According to r2SCAN with HSE06 band edges, P replacing Si (P_Si) in ZrSi2O6 [C2/c, no. 15] (in the growth that favours it most) (remark: further charges may be stable) has a defect formation energy at the valence band maximum (q = +1) of -3.70 eV, a defect formation energy at the valence band maximum (q = 0) of 1.33 eV and a defect formation energy at the valence band maximum (q = -1) of 7.74 eV.
According to r2SCAN+rVV10 with HSE06 band edges, N replacing Te (N_Te) in Al2Ag2Te3S [C2, no. 5] (site 2a at 0 0.7 0, in the growth that favours it most) has a defect formation energy at the valence band maximum (q = 0) of 3.46 eV and a defect formation energy at the valence band maximum (q = -1) of 3.53 eV.
According to r2SCAN+rVV10 with HSE06 band edges, Sb replacing Ge (Sb_Ge) in CdCu2GeTe2Se2 [C2, no. 5] (in the growth that favours it most) has a defect formation energy at the valence band maximum (q = +1) of 0.61 eV, a defect formation energy at the valence band maximum (q = 0) of 1.11 eV and a defect formation energy at the valence band maximum (q = -1) of 1.91 eV.
At the r2SCAN+rVV10 with HSE06 band edges level, Se replacing Te (Se_Te) in monoclinic gallium monotelluride (site 4i at 0.34 0 0.32, in the growth that favours it most) shows a defect formation energy at the valence band maximum (q = 0) of 0.09 eV.